## NiAs-type MnSb [No. 194]
r²SCAN with spin-orbit coupling in second variation results
r2SCAN orbital moment on the atom with the largest magnetic moment: 0.033 μB